DFT results

Q: What does DFT (r2SCAN) give for AgK3O2 in Ibam, No. 72?
A: The unit cell volume (Z = 4) is 488.3 Å³ and the volume per atom is 20.35 Å³.

Q: What does DFT (r2SCAN) give for Li3InAl2S6 in I-4?
A: The unit cell volume (48 atoms) is 997.3 Å³.

Task: estimate the SevenNet-0 (machine-learned potential) result for Sr3Ru2O7 in I4/mmm.
Answer: unit cell volume 325.4 Å³ and number of atoms in the cell 24

Q: What does TM give for RuZr2Mg3 in P4/mmm, No. 123?
A: The unit cell volume is 122.2 Å³, the number of formula units Z is 1 and the volume per atom is 20.37 Å³.

Q: What does SevenNet-0 (machine-learned potential) give for Bi2Ba3P4 in C2/c, No. 15 (remark: doubtful: it relaxed to a cell whose proportions differ from the given one's by over 8%)?
A: The unit cell volume is 1176 Å³ and the number of formula units Z is 4.

Q: What does DFT (r2SCAN) give for ZnHgCd2Se3S in Pmm2, No. 25?
A: The unit cell volume is 211.1 Å³ and the number of atoms in the cell is 8.

Q: What does PET-OMAD-S (machine-learned potential) give for HgPb4S2Se3 in R3m, No. 160?
A: The unit cell volume (hexagonal axes) is 1024 Å³, the number of atoms in the cell is 30 and the volume per atom is 34.14 Å³.

Task: estimate the SevenNet-l3i5 (machine-learned potential) result for Ta4Li3RbO12 in Im-3, No. 204.
Answer: unit cell volume 464.7 Å³ and number of formula units Z 2

Task: estimate the DFT (r2SCAN) result for Ag3TlO4 in Fm-3m, No. 225.
Answer: unit cell volume (Z = 8) 1000 Å³ and volume per atom 15.63 Å³

Q: What does DFT-PBE give for 4H-Ge?
A: The unit cell volume is 191.6 Å³, the number of atoms in the cell is 8 and the volume per atom is 23.95 Å³.

Q: What does PET-OMat-S (machine-learned potential) give for NiNb2 in I4/mcm, No. 140?
A: The unit cell volume (Z = 4) is 189.5 Å³ and the volume per atom is 15.79 Å³.

Q: What does DFT-PBE give for Sn3Al5Au4 in P-42m, No. 111?
A: The unit cell volume is 254.8 Å³ and the number of formula units Z is 1.

Task: estimate the MACE-MPA-0 (machine-learned potential) result for tetragonal LaC2.
Answer: unit cell volume 103.0 Å³ and number of atoms in the cell 6

Task: estimate the DFT-PBE result for Sn4GeCSi10 in Pm, No. 6.
Answer: unit cell volume 362.3 Å³ and number of atoms in the cell 16

Task: estimate the DFT-PBE result for KBr in Pm-3m, No. 221.
Answer: unit cell volume 65.17 Å³ and number of atoms in the cell 2

Q: What does SevenNet-0 (machine-learned potential) give for PtHg2GaPb2 in R-3m (remark: doubtful: it relaxed to a cell whose proportions differ from the given one's by over 8%)?
A: The unit cell volume (hexagonal axes) is 481.1 Å³, the number of atoms in the cell is 18 and the volume per atom is 26.73 Å³.

Task: estimate the DFT (LDA) result for Ga2InSb3 in P3m1, No. 156.
Answer: unit cell volume (Z = 1) 177.6 Å³ and volume per atom 29.60 Å³

Task: estimate the r²SCAN+rVV10+SOC result for Al2Au2SeS3 in Pm, No. 6.
Answer: unit cell volume 183.0 Å³ and number of formula units Z 1

Task: estimate the DFT-PBEsol result for AlNb4GeC2 in P-6m2, No. 187.
Answer: unit cell volume (Z = 1) 113.5 Å³ and volume per atom 14.18 Å³

Task: estimate the DFT (r2SCAN) result for SnV2C in R-3m, No. 166.
Answer: unit cell volume (hexagonal axes) 165.2 Å³ and number of atoms in the cell 12

Q: What does rev-vdW-DF2 give for In2HoSmO6 in Amm2, No. 38?
A: The unit cell volume (Z = 2) is 254.8 Å³.

Task: estimate the DFT (r2SCAN) result for Ti3Ge2N2 in P63/mmc.
Answer: unit cell volume (14 atoms) 176.0 Å³

Task: estimate the PET-OMat-S (machine-learned potential) result for CuRhMo2 in P4mm, No. 99.
Answer: unit cell volume (4 atoms) 58.00 Å³ and volume per atom 14.50 Å³

Q: What does LAK give for SrLi4P2 in R-3m, No. 166?
A: The unit cell volume (hexagonal axes) is 374.9 Å³ and the number of formula units Z is 3.

Q: What does hybrid DFT (HSE06) give for Ca2MgS3 in Immm?
A: The unit cell volume is 255.4 Å³, the number of atoms in the cell is 12 and the volume per atom is 21.29 Å³.

Q: What does PET-OMat-S (machine-learned potential) give for Hg4Se2STe in Pm, No. 6?
A: The unit cell volume (8 atoms) is 250.6 Å³ and the volume per atom is 31.33 Å³.

Q: What does DFT (r2SCAN) give for C11b NbSi2?
A: The unit cell volume (Z = 2) is 87.90 Å³.

Task: estimate the PET-OMAD-S (machine-learned potential) result for Mg2SrSb2 in P-3m1, No. 164.
Answer: unit cell volume 147.6 Å³ and number of formula units Z 1

Task: estimate the PET-OMat-S (machine-learned potential) result for RuRbCs2F6 in I4/m, No. 87.
Answer: unit cell volume (20 atoms) 418.8 Å³

Q: What does r²SCAN+D3(BJ) give for GeI3 in R-3, No. 148?
A: The unit cell volume (hexagonal axes) is 1027 Å³ and the number of formula units Z is 6.

Q: What does r²SCAN+rVV10 give for Hf3SSe5 in P3m1, No. 156?
A: The unit cell volume (9 atoms) is 222.3 Å³.

Task: estimate the r²SCAN+rVV10 result for Ta3Sn in Pm-3n.
Answer: unit cell volume (8 atoms) 148.0 Å³